Calculated properties

crystal; space group; case; method; remark; result
KPt2S3; R-3m; Pt vacancy (V(Pt)), site 9e at 0.5 0 0; r²SCAN with HSE06 band edges; further charges may be stable; "d_FC (electron capture, initial charge state 0) 0.92 eV; average phonon energy for electron capture in charge state 0 20 meV; lower bound on the electron–phonon coupling strength (Huang–Rhys S) for electron capture at defect charge 0 47.2; classical activation energy for non-radiative electron capture by a centre of charge 0 0.01 eV"
bixbyite In2O3; Ia-3; interstitial N; r²SCAN with HSE06 band edges; further charges may be stable; "d_FC (electron capture, initial charge state +3) 1.07 eV; average phonon energy for electron capture in charge state +3 79 meV; lower bound on the electron–phonon coupling strength (Huang–Rhys S) for electron capture at defect charge +3 13.5; classical activation energy for non-radiative electron capture by a centre of charge +3 0.06 eV"